DFT results

compound  space group  theory  enthalpy of formation [eV/atom]
SnGeO3  Cmcm  DFT (PBEsol)  -1.4
HoAl3C3  P63/mmc  DFT (r2SCAN)  -0.5